{"compound": "R-3m PdCoO2(01-12) on Fm-3m KBr(100)", "method": "r2SCAN+rVV10", "smallest cross-interface atomic separation [Å]": 2.54, "dipole potential step across the interface [eV]": 1.34}
{"compound": "tetragonal CoPt(101) on a hexagonal MoS₂(0001) substrate", "method": "r2SCAN+rVV10", "smallest cross-interface atomic separation [Å]": 2.35, "dipole potential step across the interface [eV]": 0.16}
{"compound": "tetragonal CuAl₂(211) on an α-CdP₂(100) substrate", "method": "r2SCAN+rVV10", "smallest cross-interface atomic separation [Å]": 2.32, "dipole potential step across the interface [eV]": 0.31}
{"compound": "orthorhombic CuTe(001) on a monoclinic Te₂O₅(100) substrate", "method": "r2SCAN+rVV10", "smallest cross-interface atomic separation [Å]": 1.92, "dipole potential step across the interface [eV]": -3.37}